First-principles data

Formula & Space group & Theory & Result \\
\hline
orthorhombic intermetallic La₂Ir₅Cu₅ & Pmmm, no. 47 & r2SCAN & imaginary dielectric function ε2 (interband only) at 0.5 eV 85; imaginary dielectric function ε2 (interband only) at 0.75 eV 55; imaginary dielectric function ε2 (interband only) at 1 eV 40; imaginary dielectric function ε2 (interband only) at 1.25 eV 43; imaginary dielectric function ε2 (interband only) at 1.5 eV 39; imaginary dielectric function ε2 (interband only) at 2 eV 23 \\
CaY2Bi2 & P4/mbm & r2SCAN+rVV10 & imaginary dielectric function ε2 (interband only) at 0.5 eV 23; imaginary dielectric function ε2 (interband only) at 0.75 eV 20; imaginary dielectric function ε2 (interband only) at 1 eV 17; imaginary dielectric function ε2 (interband only) at 1.25 eV 19; imaginary dielectric function ε2 (interband only) at 1.5 eV 14; imaginary dielectric function ε2 (interband only) at 2 eV 12 \\
tetragonal lanthanum bismuth telluride La₄BiTe₃ & I4/mmm, no. 139 & r2SCAN+rVV10 & imaginary dielectric function ε2 (interband only) at 0.5 eV 5.9; imaginary dielectric function ε2 (interband only) at 0.75 eV 1.9; imaginary dielectric function ε2 (interband only) at 1 eV 1.4; imaginary dielectric function ε2 (interband only) at 1.25 eV 1.8; imaginary dielectric function ε2 (interband only) at 1.5 eV 2.1; imaginary dielectric function ε2 (interband only) at 2 eV 4.9 \\
tetragonal Ir₄Y₂GeSi₃ & P4̄m2, no. 115 & r2SCAN & imaginary dielectric function ε2 (interband only) at 0.5 eV 42; imaginary dielectric function ε2 (interband only) at 0.75 eV 29; imaginary dielectric function ε2 (interband only) at 1 eV 35; imaginary dielectric function ε2 (interband only) at 1.25 eV 31; imaginary dielectric function ε2 (interband only) at 1.5 eV 20; imaginary dielectric function ε2 (interband only) at 2 eV 17 \\
cubic calcium silver oxide Ca₃AgO₄ & Pm3̄m, no. 221 & r2SCAN & imaginary dielectric function ε2 (interband only) at 0.5 eV 10; imaginary dielectric function ε2 (interband only) at 0.75 eV 8.1; imaginary dielectric function ε2 (interband only) at 1 eV 3.2; imaginary dielectric function ε2 (interband only) at 1.25 eV 1.2; imaginary dielectric function ε2 (interband only) at 1.5 eV 0.60; imaginary dielectric function ε2 (interband only) at 2 eV 0.26 \\
TaWAl6 & P4/mmm & r2SCAN & imaginary dielectric function ε2 (interband only) at 3 eV 25; imaginary dielectric function ε2 (interband only) at 5 eV 13 \\
monoclinic intermetallic Ti₂Pd₂Zn₃ & C2/m, no. 12 & r2SCAN & imaginary dielectric function ε2 (interband only) at 0.5 eV 41; imaginary dielectric function ε2 (interband only) at 0.75 eV 44; imaginary dielectric function ε2 (interband only) at 1 eV 36; imaginary dielectric function ε2 (interband only) at 1.25 eV 34; imaginary dielectric function ε2 (interband only) at 1.5 eV 33; imaginary dielectric function ε2 (interband only) at 2 eV 22 \\
monoclinic intermetallic Pd₃PtZn & C2/c, no. 15 & r2SCAN & imaginary dielectric function ε2 (interband only) at 3 eV 12; imaginary dielectric function ε2 (interband only) at 5 eV 5.5 \\
cubic intermetallic PdAgAuIn & F4̄3m, no. 216 & r2SCAN & imaginary dielectric function ε2 (interband only) at 3 eV 6.8; imaginary dielectric function ε2 (interband only) at 5 eV 4.5 \\
hexagonal indium titanium nitride InTi₄N₃ & P6₃/mmc, no. 194 & r2SCAN & imaginary dielectric function ε2 (interband only) at 3 eV 9.4; imaginary dielectric function ε2 (interband only) at 5 eV 9.8 \\
hexagonal barium lanthanum sulfide BaLaS₂ & P6₃/mmc, no. 194 & r2SCAN+rVV10 & imaginary dielectric function ε2 (interband only) at 3 eV 0.71; imaginary dielectric function ε2 (interband only) at 5 eV 5.3 \\
tetragonal intermetallic La₂YIn & I4/mmm, no. 139 & r2SCAN & imaginary dielectric function ε2 (interband only) at 0.5 eV 67; imaginary dielectric function ε2 (interband only) at 0.75 eV 38; imaginary dielectric function ε2 (interband only) at 1 eV 39; imaginary dielectric function ε2 (interband only) at 1.25 eV 32; imaginary dielectric function ε2 (interband only) at 1.5 eV 30; imaginary dielectric function ε2 (interband only) at 2 eV 23 \\